Computed values

Crystal  Symmetry  Functional  ΔH_f [eV per atom]  observed
SnIn2Pd2RhLa3  Amm2  r2SCAN  -0.90  -
IrCaF6  R-3  r2SCAN  -2.64  -
TlAcO3  P21/m  r2SCAN  -2.19  -
PdCs4Ge2O7  P-1  r2SCAN  -1.70  -
WSi3O8  C222  SOGGA11  -1.85  -
W6NaCCl18  P1  r2SCAN+U+rVV10  -0.94  -
AlMo5V6  Immm  r2SCAN  -0.17  -
c-ZrO2  -  BLYP  -3.48  ZrO2 (baddeleyite, P21/c): formation enthalpy = -258.2 kcal/mol, or -3.732 eV/atom